Calculated properties

[r2SCAN meta-GGA] Pd7AlGe2 (I4/mmm): absorption of a small sphere in water (400 to 700 nm) = 19 μm²/μm³, absorption of a small sphere in water (700 to 1350 nm) = 4.6 μm²/μm³
[r2SCAN meta-GGA] In3Ga4Sn4 (Amm2): absorption of a small sphere in water (400 to 700 nm) = 3.8 μm²/μm³, absorption of a small sphere in water (700 to 1350 nm) = 0.97 μm²/μm³
[r2SCAN meta-GGA] Ga3IrSr2 (P6_3/mmc, No. 194): absorption of a small sphere in water (400 to 700 nm) = 17 μm²/μm³, absorption of a small sphere in water (700 to 1350 nm) = 6.5 μm²/μm³
[r2SCAN+rVV10] I2PZr2 (P-3m1, No. 164): absorption of a small sphere in water (400 to 700 nm) = 15 μm²/μm³, absorption of a small sphere in water (700 to 1350 nm) = 13 μm²/μm³